Computed values

Calculations on ZnFe₂O₄ (space group Imma) with r2SCAN+U yield a cell volume V of 297.9 Å³, a number of atoms in the cell of 28 and a volume per atom of 10.64 Å³. Calculations on AuCu₃ (space group R-3m) with EAM (force field) yield a volume of the conventional unit cell (hexagonal axes, 12 atoms) of 154.3 Å³. Calculations on LaI₃ (space group Cmcm) with HSE06+D3(BJ) yield a conventional cell volume (Z = 4) of 584.8 Å³. Calculations on BaPbZr₂O₆ (space group P4/mmm) with LDA yield a cell volume of 141.0 Å³ and a number of formula units Z of 1. Calculations on Mg₃Au₂Zn₄ (space group C2/m) with PBEsol yield a volume of the unit cell of 313.1 Å³, a number of atoms in the cell of 18 and a volume per atom of 17.40 Å³. Calculations on Li₃FeCr₂O₆ (space group C2/m) with r2SCAN+U yield a volume of the unit cell of 212.9 Å³ and a number of formula units Z of 2. With PET-MAD-S 1.6 (machine-learned potential), we obtain for C3Si7 (space group Imm2) a unit cell volume of 282.3 Å³, a number of atoms in the cell of 20 and a volume per atom of 14.12 Å³. Calculations on RbMgHF2 (space group P63/mmc) with r2SCAN+rVV10 yield a unit-cell volume (Z = 6) of 412.5 Å³ and a volume per atom of 13.75 Å³.